[r2SCAN] Ti5GeSb2 in I4/mcm, No. 140: vibrational entropy at 50 K = 16.8 J/(mol K), vibrational entropy at 100 K = 67.2 J/(mol K), vibrational entropy at 200 K = 165.6 J/(mol K), vibrational entropy at 298 K = 236.8 J/(mol K), vibrational entropy at 600 K = 370.4 J/(mol K), vibrational entropy at 1000 K = 471.2 J/(mol K)
[r2SCAN] rock salt ScN: mean linear thermal expansivity at 300 K = 7.401 ppm/K, Grüneisen γ(300 K) = 1.745, constant-pressure heat capacity at 300 K = 37.90 J/(mol K), entropy at 298.15 K = 29.70 J/(mol K); vs experimental value: linear thermal expansion coefficient 8.4 10⁻⁶/K (face-centred cubic, 293 to 1343 K), heat capacity 37 J/(mol K), standard entropy 30 J/(mol K)
[PBEsol+DMFT] WRh2 in Cmcm: electronic specific heat coefficient = 4.602 mJ/(mol K²)
[r2SCAN] Ca3NiCu8 in R-3m: E above hull = 8 meV per atom, cohesive energy = 3.61 eV/atom, Fermi-level density of states = 0.46 per eV per atom, unenhanced Sommerfeld coefficient γ = 13.2 mJ/(mol K²), mass per unit volume = 6.11 g cm⁻³